With HSE06, we obtain for monoclinic Na₂Y₂B₂TeO₁₀ (space group P2₁/c) a calculated Eg of 5.0 eV. Calculations on trigonal ordered Mg₀.₅Hg₀.₅S (space group P3m1) with HSE06 + spin-orbit coupling yield an undoped a-axis Seebeck coefficient at 900 K of -564 μV/K and a thermoelectric power of the undoped crystal parallel to the c axis at 900 K of -936 μV/K. Calculations on SrPd9As2 (space group I41/amd) with r²SCAN yield an interband ε2 at 3 eV of 10 and an interband ε2 at 5 eV of 4.5. Calculations on tetragonal MgRh₂Zn₂ (space group P4/mbm) with r²SCAN yield a magnesium electric field gradient (Vzz) of 0.98 ×10²¹ V/m², an EFG asymmetry parameter η at the Mg site of 0.00, a magnitude of the Mg quadrupole coupling constant of 4.73 MHz, a highest NQR transition frequency for Mg of 1.42 MHz, a rhodium electric field gradient (Vzz) of -5.94 ×10²¹ V/m² and an EFG asymmetry parameter η at the Rh site of 0.22. Calculations on rhombohedral Ga₂Al₅ (space group R-3m) with r²SCAN yield a gallium electric field gradient (Vzz) of -1.08 ×10²¹ V/m², an EFG asymmetry parameter η at the Ga site of 0.00, a magnitude of the Ga quadrupole coupling constant of 4.46 MHz and a highest NQR transition frequency for Ga of 2.23 MHz. Calculations on tetragonal ordered ZrNiCuGa₀.₅Al₀.₅ (space group P-4m2) with r²SCAN yield a V/N of 14 Å³ per atom. With r²SCAN, we obtain for half-Heusler TiPdSn an elastic stiffness C11 of 186 GPa, an elastic stiffness C12 of 104 GPa and an elastic stiffness C44 of 63.3 GPa. Calculations on monoclinic GeV₃O₉ (space group Cc) with r²SCAN+U yield a lowest optical phonon frequency of 59 1/cm. With r²SCAN, we obtain for Ba2HfTaO6 (space group P4/mmm) (-1% biaxial strain in the (110) plane) a V/N of 14 Å³ per atom. With r²SCAN, we obtain for a (100) slab of tetragonal ZnTiN₂ (space group P-4m2) a γ_surf of 1.9 J/m^2. With r²SCAN+rVV10 with HSE06 band edges, we obtain for Pnma MgB₄(101) on top of Cmce Ba₅Sb₄(001) a valence band offset Ev(MgB₄) − Ev(Ba₅Sb₄) of 0.54 eV and a conduction band offset Ec(MgB₄) − Ec(Ba₅Sb₄) of 0.50 eV. With r²SCAN, we obtain for Ba4SrO5 (space group R-3m) a bulk modulus K of 79 GPa. With r²SCAN, we obtain for orthorhombic Y₆Ag₂In (space group Immm) a partial DOS of Y 4d states at EF per eV and Y atom of 1.03, a partial DOS of Ag 4d states at EF per eV and Ag atom of 0.083, a partial DOS of In 5s states at EF per eV and In atom of 0.019 and a partial DOS of In 5p states at EF per eV and In atom of 0.45. Calculations on monoclinic KNaNbF₆ (space group C2/c) with r²SCAN yield a site-resolved magnetic moment (Nb) of 0.48 Bohr magnetons. Calculations on holes in the valence band of triclinic Ba₃P₄O₁₃ (space group P-1) with HSE06 + spin-orbit coupling (remark: The holes are so heavy that they may hop rather than move in bands, which the calculation assumes) yield a S (600 K, doping 1e+18 cm⁻³) of 772 μV/K, a S (600 K, doping 1e+19 cm⁻³) of 574 μV/K, a S (600 K, doping 1e+20 cm⁻³) of 375 μV/K and a S (600 K, doping 1e+21 cm⁻³) of 176 μV/K. With r²SCAN, we obtain for AgZn3F8 (space group Cm) a calculated slope of Eg versus the natural logarithm of volume of 0.98 eV and a d(log moment)/d(log volume) of -0.06.